First-principles data

compound; space group; functional; depth of the polar well [meV per atom]; barrier to reversing the polarisation [meV per atom]
Bi6Mo2TeO18; Pc; r²SCAN, an upper bound; 1.4; 22.8